According to PBEsol+D3(BJ), LaAuSbBi (space group No. 25) has a near-Fermi-level density of states (DOS, window half-width ≈ 0.4 eV) of 0.356 states/eV per atom.
According to r2SCAN+U shifted to the HSE06 gap, Fe3MnCa4Si10O30 (space group No. 1) has a n(0) of 1.74, an electronic contribution to the dielectric constant of 3.04, a n at 589 nm of 1.78, an optical birefringence (λ → ∞) of 0.059, a birefringence (λ = 589 nm) of 0.081 and a direct absorption onset at α = 1 μm⁻¹ of 2.82 eV.
At the r2SCAN meta-GGA level, the Ti-Ta-Bi compound Ti2TaBi (space group No. 123) shows a DOS at the Fermi level of 0.75 per eV per atom.
At the r2SCAN meta-GGA level, hafnium iron germanide (HfFe6Ge6) (space group No. 191) shows a small-sphere absorption in water over the 400–700 nm range of 11 μm²/μm³ and a small-sphere absorption in water over the 700–1350 nm range of 4.4 μm²/μm³.